Simulation summary

A random solid solution of CuxAg1−xCrSe2 (x = 0.25) (R3m) was studied in r2SCAN meta-GGA, where its ΔE_mix equals 13.1 meV/atom, its solid-solution interaction parameter W equals 0.280 eV per shared site, its net spin moment ms equals 0.00 μ_B/atom, its ρ_calc equals 6.15 g/cm3 and its relative volume deviation from Vegard's law equals 0.2 %.
BaSrYSbO6 (P222) was studied in r2SCAN meta-GGA, where its ΔE_hull equals 15 meV/atom, its atomisation energy per atom equals 5.69 eV/atom, its ρ_calc equals 6.06 g/cm3 and its formation energy per atom including spin-orbit coupling equals -2.929 eV/atom.
hexagonal GaPtSc (P63/mmc) was studied in r2SCAN+SOC, where its N(E) within ~0.2 eV of EF equals 0.374 states/eV per atom.
Within r2SCAN+U, KMnO2 (P21/m) is found to have a NV (300 K) of 9.9e+20 per cm³, a VB1–VB2 splitting in the spin channel of the VBM of 0.00 eV and an E_VBM − E_VBM(opposite spin) of 0.05 eV.
monoclinic Cs2Co(SO4)2·6H2O (P21/c) was studied in r2SCAN+U, where its shear modulus μ equals 9.6 GPa, its Young's modulus of elasticity equals 25.7 GPa, its negative ratio of transverse to axial strain equals 0.34, its ρ_calc equals 2.87 g/cm3, its bulk modulus equals 27.1 GPa and its Ranganathan–Ostoja-Starzewski anisotropy index equals 0.91.
Within r2SCAN+rVV10, Rb4CuAgAs2 (C2/m) is found to have a K0 of 22 GPa.
rhombohedral Al2CaO6Zr (R3) was studied in DFT (PBEsol), where its calculated band gap equals 4.42 eV.
the orthorhombic BiO4Sc (012) surface (Pca21) was studied in HSE06, as a correction to r2SCAN, where its surface ionization energy (HSE06) equals 8.29 eV and its surface HSE06 electron affinity equals 5.75 eV.